Calculated properties

Formula; Functional; Cell volume [Å³]; Number of formula units Z
NiAs-type manganese selenide; r²SCAN+rVV10; 77.76; 2